First-principles data

[WC] PtPdFeMn (space group Pmm2, #25) (remark: not the ground state): magnetic moment = 7.28 μB per formula unit
[DFT-PBE] SnSc3B5 (space group P-6m2, #187): magnetic moment = 0.00 μB per formula unit